derived from AMSET without the carriers' screening of phonons (r2SCAN's bands fitted to HSE06's, with spin-orbit coupling), and from the phonons' Boltzmann equation (r2SCAN) predicts that Ag₂MgGeSe₄ (space group I4̄2m) (temperature: 900, bands: hse06, carriers: holes, doping: 19) has a peak figure of merit with holes at 900 K for the lattice scaled from 300 K of 1.70.